Formula, Symmetry, Theory, Remark, Result
VAl2MnTeSe4, Pm, r²SCAN, -, conventional cell volume 435.8 Å³; number of atoms in the cell 18; volume per atom 24.21 Å³
HfSc6MgO12, C2, SevenNet-l3i5 (machine-learned potential), -, unit cell volume 569.9 Å³; number of formula units Z 2; volume per atom 14.25 Å³
Y2Pd3Ga4, Cmce, r²SCAN, -, unit-cell volume (Z = 4) 648.4 Å³
FeAs2O4, P4_2/mbc, r2SCAN+U, -, unit-cell volume 408.8 Å³; number of atoms in the cell 28
SnGeSe2, Pmmm, SCAN+rVV10, -, cell volume 97.97 Å³; number of atoms in the cell 4
Sc2InAlO6, R3, PW91, -, "unit cell volume (hexagonal axes, 30 atoms) 341.0 Å³"
GaIr2Ti, P4/mmm, GGA-PBEsol, -, volume of the unit cell (Z = 1) 56.75 Å³
Ta2CN, Pmmn, GGA-PBE, -, conventional cell volume (Z = 2) 88.28 Å³
filled skutterudite Fe4LaP12, -, GGA-PBEsol, -, unit cell volume 463.9 Å³; number of formula units Z 2; volume per atom 13.64 Å³
MgLa2MnO6, R-3, SevenNet-l3i5 (machine-learned potential), -, unit-cell volume (hexagonal axes) 361.2 Å³; number of atoms in the cell 30
TiO2, Pnma, CHGNet 0.3.0 (machine-learned potential), -, cell volume V (12 atoms) 200.0 Å³; volume per atom 16.67 Å³
Cs2HgSn, P3121, r²SCAN, -, unit cell volume (12 atoms) 600.5 Å³
Sn2PtLu, P4/mmm, PET-OMat-S (machine-learned potential), -, unit-cell volume (Z = 1) 86.29 Å³; volume per atom 21.57 Å³
CdCsBr3, Imma, r2SCAN+rVV10, -, conventional cell volume (20 atoms) 663.0 Å³
Cu2MnHfS4, I-42m, GGA-PBEsol, not the ground state, cell volume V (16 atoms) 310.2 Å³
FeB-type ZrSi, -, GGA-PBEsol, -, volume of the unit cell 138.3 Å³; number of formula units Z 4